Calculated properties

Task: estimate the r²SCAN result for SrMg2MoN4 (space group #31) (evaluated at temperature T = 300 K).
Answer: median free path (heat carriers) 98 nm, median speed (heat carriers) 3.4 km/s and median lifetime (heat carriers) 25 ps

Q: What does r2SCAN+U give for Ca2FeTaO6 (space group P21/c)?
A: The rms displacement along one axis at 0 K (Ca) is 0.048 Å, the rms displacement along one axis at 0 K (Fe) is 0.038 Å, the rms displacement along one axis at 0 K (Ta) is 0.027 Å and the rms displacement along one axis at 0 K (O) is 0.056 Å.

Q: What does r²SCAN give for C16 copper dialuminide (evaluated at temperature T = 600 K) (remark: metallic, and in good metals electrons carry most of the heat; by r2SCAN, their part is 130 W/(m K) at 300 K; the lattice part leaves out scattering by electrons, so may be too high)?
A: The lattice thermal conductivity (a) is 2.6 W/(m K), the lattice thermal conductivity (b) is 2.6 W/(m K) and the lattice thermal conductivity (c) is 3.1 W/(m K).

Task: estimate the r²SCAN result for La2Rh4Sn3Sb (space group #115).
Answer: shear modulus 32.6 GPa, Young's modulus 89.6 GPa, Poisson ratio 0.38, density 8.87 g/cm³, hydrostatic bulk modulus 120 GPa and universal anisotropy index 0.31